With r²SCAN+rVV10, we obtain for Rb$_3$Bi$_2$ScS$_6$ (rubidium bismuth scandium sulfide) (C2/m, #12) an electron band mass of 0.61 m_0. Calculations on electrons as charge carriers in CuC$_4$ONH$_7$Cl (C2/m, #12) with HSE06 + spin-orbit coupling yield a peak relaxation-time-normalized power factor at 300 K of 7.9 ×10¹⁰ W/(m K² s), a peak relaxation-time-normalized power factor at 600 K of 12 ×10¹⁰ W/(m K² s) and a peak relaxation-time-normalized power factor at 900 K of 12 ×10¹⁰ W/(m K² s).